Computed values

Al3TaTi2 in Cmmm, No. 65, uniaxial strain ε = -3.6% along [100] / rSCAN / theoretical bandgap energy 0.00 eV
MgTe6O13 in R-3, No. 148 / r2SCAN / net magnetization 0.00 Bohr magnetons per atom
BaKAs in P-62m, No. 189 / PET-OMat-S (machine-learned potential) (remark: without LO-TO splitting) / highest-frequency Γ mode without LO–TO splitting 162 1/cm
Ni2TaTeSe in Pnma, No. 62 / r²SCAN+rVV10 / number of 5p electrons per tellurium atom in filled states 4.2 / centre of gravity of the occupied Te 5p states with respect to the Fermi energy -3.92 eV / number of 4p electrons per selenium atom in filled states 4.5 / centre of gravity of the occupied Se 4p states with respect to the Fermi energy -3.91 eV
CaKBr3 in Pnma, No. 62 / r²SCAN+rVV10 / average Bader charge of K 0.86 e / average Bader charge of Ca 1.56 e / average Bader charge of Br -0.81 e
Ho4Sb3 in I-43d / r²SCAN+rVV10 (remark: 4f levels left out) / theoretical bandgap energy 0.00 eV
MoZnF6 in R-3, No. 148 / GW (G₀W₀@r²SCAN) / theoretical bandgap energy 3.59 eV
CuLiO in I4/mmm, No. 139, Cu_Li, at the allowed chemical potentials that minimize its formation energy / r²SCAN with HSE06 band edges / defect formation enthalpy with the Fermi energy at midgap 0.38 eV